Crystal & Symmetry & Case & Theory & net magnetic moment μ [Bohr magnetons per atom] \\
\hline
NaZn₂Cr₂O₁₀H₃ & C2/m & - & r2SCAN+rVV10 & 0.0 \\
La₃Cr₂N₆ & I4/mmm & AFM, alternating (110) planes & r²SCAN & 0.0 \\
SrFeSbO₅ & Pbam & - & r²SCAN & 0.0 \\
CoNiAgIr & Pmm2 & cell parameters taken from CoNiAgCu & r2SCAN+rVV10 & 0.8 \\